Simulation summary

Formula; Space group; Functional; Result
lithium manganese(III) oxide; #15; r2SCAN; "volume of the conventional unit cell 145.9 Å³; number of atoms in the cell 16; volume per atom 9.120 Å³"
Ga6PAs3Sb2; Pmm2; PET-MAD-S 1.6+D3(BJ) (machine-learned potential); "unit cell volume 286.6 Å³; number of formula units Z 1"